Y₃Ni₂Si₂ (space group Pbcm), (210) slab | r2SCAN meta-GGA | surface energy per unit area 1.33 J/m2
Hf₃Fe₂Si₃ (space group Cmcm), (010) slab, terminated by 2 Hf over 2 Si | r2SCAN meta-GGA | surface energy per unit area 1.89 J/m2
BiScO₄ (space group P2/c), (101) slab | DFT (PBEsol) | surface energy per unit area 0.88 J/m2
Bi15Po2O16Cl15 (space group P4mm), (001) surface | r2SCAN+rVV10 | surface energy per unit area 0.17 J/m2
Y₃Ni₂Ga₉ (space group Immm), (123) slab, spin-restricted | r2SCAN meta-GGA | surface energy per unit area 1.20 J/m2
Ni2CuZn2Si (space group P4/mmm), (110) surface, no spin | r2SCAN meta-GGA | surface energy per unit area 1.39 J/m2
BaCuSn₂ (space group Cmcm), (150) slab | DFT (PBEsol) | surface energy per unit area 0.70 J/m2
CaMnO₂ (space group R3̄m), (101̄4) slab | r2SCAN meta-GGA | surface energy per unit area 0.72 J/m2
FeUSe₃ (space group Cmcm), (010) slab, terminated by a half-occupied layer of Fe over Se | r2SCAN meta-GGA | surface energy per unit area 0.42 J/m2
NaF₃ (space group R3̄m), (112̄0) slab, t_film = 7.4 Å | vdW-DF2 | surface energy per unit area 0.31 J/m2
V₂Re (space group I4/mmm), (110) slab | DFT-LDA | surface energy per unit area 3.53 J/m2
Cd₅P₂I₄ (space group P31m), (101̄1) slab | r2SCAN+rVV10 | surface energy per unit area 0.34 J/m2
AlTiTaO₆ (space group P4₂nm), (100) slab, t_film = 6.9 Å | SevenNet-0 (machine-learned potential) | surface energy per unit area 0.92 J/m2
Y₂MgZn₄ (space group C2/m), (100) slab, terminated by a half-occupied layer of Mg over Zn | r2SCAN meta-GGA | surface energy per unit area 1.21 J/m2
WRe₂C₂ (space group P6₃/mmc), (101̄1) slab | r2SCAN meta-GGA | surface energy per unit area 3.74 J/m2
Ba₂LaFe₃O₉ (space group P3̄m1), (022̄1) slab | r2SCAN meta-GGA (remark: may be polar) | surface energy per unit area 1.02 J/m2